Formula, Space group, Case, Functional, Remark, Result, measured
YRuGa2, "Pnma, No. 62", -, r2SCAN meta-GGA, -, G 36.1 GPa; elastic modulus 98.1 GPa; Poisson coefficient 0.36; mass per unit volume 7.39 g/cm³; bulk modulus B 116 GPa; universal elastic anisotropy index 1.7, -
ZnS, P3m1, -, r²SCAN shifted to the HSE06 gap, -, static refractive index n(0) 2.28; ion-clamped dielectric constant 5.21; optical constant n at 589 nm 2.37; zero-frequency electronic birefringence Δn(0) 0.007; Δn(589 nm) 0.008; Abbe's number 20, "ZnS (phase not stated): refractive index 2.37 (single value), electronic permittivity 5.1 (square of refractive index); ZnS (wurtzite, P63mc): size of the birefringence 0.004 (single crystal, at 1400 nm)"
IrRh2, "I4/mmm, No. 139", -, HSE06 hybrid DFT, -, cell volume per atom 13.7 Å^3/atom, -
Ga3Al2AsSb4, "R3m, No. 160", -, PET-MAD-S 1.6 (machine-learned potential), without LO-TO splitting, highest optical phonon frequency at Γ 328 cm^-1, -
Na2ZnGeS4, "I-4, No. 82", -, r2SCAN meta-GGA, -, "bulk-to-shear modulus ratio 3.35; longitudinal acoustic velocity 4.21 km/s; S-wave velocity V_S 1.95 km/s; Debye velocity 2.19 km/s; characteristic Debye temperature Θ 230 K; κ_L,min 0.56 W m-1 K-1", -
Li3LaSb2, P-3m1, on the lattice of Li3LaBi2, LC-ωPBE, without LO-TO splitting, highest optical phonon frequency at Γ 362 cm^-1, -
a-IZO (Zn:In = 71:29), -, -, r²SCAN+rVV10, a learned potential made the glass; this method failed its lab check; its conductivities tend to be low, AF thermal conductivity at room temperature 0.783 W m-1 K-1; heat diffusivity at room temperature 0.291 mm²/s, -
ZnGa4Al, "C2/c, No. 15", -, r2SCAN meta-GGA, -, real part ε_1 of the complex permittivity for 633 nm light -49; imaginary part of the relative permittivity at 633 nm 28, -